First-principles data

## Ag15In4Sb in P4/mmm
r²SCAN results
absorptive part of the interband relative permittivity at 3 eV: 6.7
absorptive part of the interband relative permittivity at 5 eV: 3.9

## Pr₂Ru₃Ge₅ in Ibam, No. 72
r²SCAN results
absorptive part of the interband relative permittivity at 3 eV: 14
absorptive part of the interband relative permittivity at 5 eV: 11

## Y₈Si₅As in I4̄, No. 82
r²SCAN results
absorptive part of the interband relative permittivity at 3 eV: 9.9
absorptive part of the interband relative permittivity at 5 eV: 7.9

## La₃Ni₇Cu₂ in R3̄m, No. 166
r²SCAN results
absorptive part of the interband relative permittivity at 0.5 eV: 65
absorptive part of the interband relative permittivity at 0.75 eV: 46
absorptive part of the interband relative permittivity at 1 eV: 47
absorptive part of the interband relative permittivity at 1.25 eV: 42
absorptive part of the interband relative permittivity at 1.5 eV: 33
absorptive part of the interband relative permittivity at 2 eV: 23

## ScNiRhGa in F4̄3m, No. 216
r²SCAN results
absorptive part of the interband relative permittivity at 0.5 eV: 35
absorptive part of the interband relative permittivity at 0.75 eV: 21
absorptive part of the interband relative permittivity at 1 eV: 23
absorptive part of the interband relative permittivity at 1.25 eV: 18
absorptive part of the interband relative permittivity at 1.5 eV: 22
absorptive part of the interband relative permittivity at 2 eV: 12

## La2Mg2Al15 in R-3m
r²SCAN results
absorptive part of the interband relative permittivity at 0.5 eV: 185
absorptive part of the interband relative permittivity at 0.75 eV: 112
absorptive part of the interband relative permittivity at 1 eV: 69
absorptive part of the interband relative permittivity at 1.25 eV: 59
absorptive part of the interband relative permittivity at 1.5 eV: 48
absorptive part of the interband relative permittivity at 2 eV: 29

## La₄RhSi in C2/c, No. 15
r²SCAN results
absorptive part of the interband relative permittivity at 3 eV: 13
absorptive part of the interband relative permittivity at 5 eV: 6.9

## Y₄AgAl₁₂ in Im3̄m, No. 229
r²SCAN results
absorptive part of the interband relative permittivity at 0.5 eV: 101
absorptive part of the interband relative permittivity at 0.75 eV: 45
absorptive part of the interband relative permittivity at 1 eV: 40
absorptive part of the interband relative permittivity at 1.25 eV: 32
absorptive part of the interband relative permittivity at 1.5 eV: 36
absorptive part of the interband relative permittivity at 2 eV: 27